DFT results

We ran r2SCAN+rVV10 on La<sub>6</sub>Ge<sub>2</sub>SeS<sub>3</sub> (C2/m, no. 12) and found that its reflectance (λ = 450 nm) is 28 %, its reflectance (λ = 550 nm) is 27 %, its reflectance (λ = 633 nm) is 31 % and its reflectance (λ = 650 nm) is 31 %.

When BaCu<sub>2</sub> (I4<sub>1</sub>/amd, no. 141) is calculated with r2SCAN, the reflectance (λ = 450 nm) is 43 %, the reflectance (λ = 550 nm) is 55 %, the reflectance (λ = 633 nm) is 64 % and the reflectance (λ = 650 nm) is 64 %.

We ran r2SCAN on Ba<sub>5</sub>Ga<sub>3</sub>Al<sub>2</sub>Sn (P-6m2, no. 187) and found that its reflectance (λ = 450 nm) is 48 %, its reflectance (λ = 550 nm) is 50 %, its reflectance (λ = 633 nm) is 51 % and its reflectance (λ = 650 nm) is 51 %.

We ran r2SCAN on ZrNbW<sub>4</sub> (F-43m, no. 216) and found that its reflectance (λ = 450 nm) is 59 %, its reflectance (λ = 550 nm) is 59 %, its reflectance (λ = 633 nm) is 58 % and its reflectance (λ = 650 nm) is 58 %.

When TiTe (titanium monotelluride) (P-6m2, no. 187) is calculated with r2SCAN, the reflectance (λ = 450 nm) is 43 %, the reflectance (λ = 550 nm) is 42 %, the reflectance (λ = 633 nm) is 48 % and the reflectance (λ = 650 nm) is 47 %.

We ran r2SCAN+rVV10 on C (carbon) (Fmmm, no. 69) and found that its reflectance (λ = 450 nm) is 23 %, its reflectance (λ = 550 nm) is 24 %, its reflectance (λ = 633 nm) is 25 % and its reflectance (λ = 650 nm) is 25 %.

We ran r2SCAN on Yb3Zn11 (Immm) and found that its reflectance (λ = 450 nm) is 62 %, its reflectance (λ = 550 nm) is 63 %, its reflectance (λ = 633 nm) is 71 % and its reflectance (λ = 650 nm) is 71 %.

We ran r2SCAN on Ca3Mg9Pd2 (Immm) and found that its reflectance (λ = 450 nm) is 69 %, its reflectance (λ = 550 nm) is 78 %, its reflectance (λ = 633 nm) is 81 % and its reflectance (λ = 650 nm) is 82 %.